Task: estimate the r2SCAN result for Ru2W3CN4 in P3m1 (remark: another spin order may be lower).
Answer: total spin moment 1.36 μB per formula unit

Q: What does r2SCAN give for LaCoGe2 in Cmcm?
A: The net magnetic moment per formula unit is 0.00 μB.

Q: What does PBEsol give for Cd2Mn2PAs in P4mm?
A: The total spin moment is 0.00 μB per formula unit.

Task: estimate the HSEsol result for Li5Te2Br in P3m1.
Answer: net magnetic moment per formula unit 0.00 μB

Task: estimate the r2SCAN result for GdAuS2 in C2/m.
Answer: total spin moment 0.00 μB/formula unit

Task: estimate the r2SCAN result for Rb4Si5O12 in P42/n.
Answer: net magnetic moment 0.00 μB/formula unit

Task: estimate the r2SCAN result for V2Mn12P7 in P-6.
Answer: magnetic moment 4.85 μB per formula unit

Task: estimate the PBE+U result for Ba6Ru2CoO12 in Cm (remark: another spin order may be lower).
Answer: net moment per formula unit 3.00 μB